DFT results

- cubic Cs2PbGeBr6 (Fm-3m): DFT-r2SCAN conventional cell volume (40 atoms) 1509 Å³